Task: estimate the r2SCAN+rVV10 result for Ba3Na3As2P in P-62m.
Answer: conventional cell volume (9 atoms) 263.7 Å³ and volume per atom 29.30 Å³

Task: estimate the MACE-MPA-0 (machine-learned potential) result for Ir3ZrGe4 in Pm.
Answer: cell volume 135.9 Å³ and number of atoms in the cell 8

Q: What does HSE06 give for WMo3O8 in Pm-3m?
A: The cell volume is 117.8 Å³ and the number of formula units Z is 1.

Task: estimate the r2SCAN result for PdEu2Si3 in P6/mmm.
Answer: cell volume 256.6 Å³ and number of formula units Z 2

Q: What does r2SCAN give for HgCs2GeSe4 in I-4?
A: The volume of the unit cell is 556.9 Å³ and the number of atoms in the cell is 16.

Q: What does HSE06 give for In2Rh in Fm-3m?
A: The cell volume is 252.0 Å³ and the number of formula units Z is 4.

Q: What does r2SCAN+rVV10 give for CaCu2SnGeTe4 in R3m?
A: The unit cell volume (hexagonal axes) is 706.6 Å³ and the number of atoms in the cell is 27.

Task: estimate the r2SCAN result for TaCuRhZn in I-4m2.
Answer: unit cell volume (Z = 2) 113.6 Å³

Task: estimate the PBEsol result for GaAlInScO6 in Cm.
Answer: conventional cell volume (Z = 2) 236.2 Å³

Q: What does optB88-vdW give for Ra2LaSbO6 in R-3?
A: The unit cell volume (hexagonal axes, Z = 3) is 505.6 Å³.

Task: estimate the r2SCAN+rVV10 result for Al2AsSb in R3m.
Answer: cell volume V (hexagonal axes, 12 atoms) 311.3 Å³

Q: What does r2SCAN give for Y5NiAu4 in P4/mmm?
A: The cell volume V is 223.2 Å³ and the number of atoms in the cell is 10.

Task: estimate the r2SCAN+rVV10 result for LuAgSe2 in P-3m1.
Answer: unit-cell volume (4 atoms) 91.80 Å³ and volume per atom 22.95 Å³

Q: What does r2SCAN give for Mn4FeGe in Cm?
A: The unit-cell volume (Z = 2) is 159.7 Å³.

Task: estimate the PET-OMat-S (machine-learned potential) result for Si3Ge in P-4m2.
Answer: cell volume 84.50 Å³ and number of atoms in the cell 4

Task: estimate the r2SCAN result for Hg3CdTeSSe2 in Amm2.
Answer: cell volume V (16 atoms) 479.3 Å³

Task: estimate the r2SCAN result for Sr3SiCl2 in Immm.
Answer: volume of the conventional unit cell 376.0 Å³ and number of formula units Z 2

Task: estimate the r2SCAN result for MoNbN in P4/nmm.
Answer: cell volume (6 atoms) 74.46 Å³

Task: estimate the PET-MAD-S 1.6 (machine-learned potential) result for InGaZnO4 in R3m.
Answer: unit-cell volume (hexagonal axes, 21 atoms) 244.3 Å³

Task: estimate the SevenNet-l3i5 (machine-learned potential) result for AlAg in P213.
Answer: volume of the unit cell (Z = 4) 135.3 Å³

Task: estimate the MACE-MPA-0 (machine-learned potential) result for WNb in Cmme.
Answer: unit cell volume (Z = 4) 136.7 Å³

Q: What does HISS give for Pd3Na2O4 in Immm?
A: The unit-cell volume is 217.5 Å³ and the number of formula units Z is 2.

Task: estimate the PBEsol result for SnHgAg2Se2Te2 in Fmm2.
Answer: cell volume V (32 atoms) 962.7 Å³

Task: estimate the PBEsol result for Y3AlO6 in Cm.
Answer: unit cell volume 277.9 Å³ and number of formula units Z 2

Q: What does PBEsol give for SnCa2O4 in I4/mmm?
A: The volume of the conventional unit cell is 191.4 Å³ and the number of atoms in the cell is 14.

Task: estimate the r2SCAN result for Al2CdSeS3 in R-3m.
Answer: unit cell volume (hexagonal axes, 42 atoms) 852.2 Å³

Task: estimate the MACE-MPA-0+D3(BJ) (machine-learned potential) result for ZrS2 in R-3m.
Answer: unit-cell volume (hexagonal axes, Z = 6) 403.4 Å³ and volume per atom 22.41 Å³

Task: estimate the PBEsol+D3(BJ) result for In5PSb4 in I-4.
Answer: unit cell volume 638.6 Å³ and number of formula units Z 2

Q: What does r2SCAN give for RhIr2Mg6 in P-3m1?
A: The unit cell volume (9 atoms) is 147.0 Å³.

Q: What does r2SCAN+rVV10 give for Re2O4Cl5 in P1?
A: The cell volume (Z = 1) is 238.1 Å³.

Q: What does PET-OMat-S (machine-learned potential) give for Cu4AgPt3 in P2/m?
A: The volume of the unit cell (8 atoms) is 112.6 Å³ and the volume per atom is 14.07 Å³.

Q: What does PBEsol give for TlAt in Fm-3m?
A: The unit cell volume (8 atoms) is 340.5 Å³.